monoclinic Y₂In₃PaTe₆ in C2/m, #12
functional: r²SCAN+rVV10
net magnetic moment μ: 0.00 Bohr magnetons per atom

rhombohedral In₂SbTe₂ in R3̄m, #166
functional: r²SCAN+rVV10
net magnetic moment μ: 0.00 Bohr magnetons per atom

trigonal LiRaFeF₆ in P312, #149
functional: r²SCAN+U
net magnetic moment μ: 0.00 Bohr magnetons per atom

monoclinic Y₂HgMn₄Te₄O₂₄ in P2₁/m, #11
functional: r²SCAN+U
net magnetic moment μ: 0.00 Bohr magnetons per atom